Computed values

Within PBE, GaSc2N3 (space group P3m1) is found to have a cell volume V (Z = 2) of 163.4 Å³.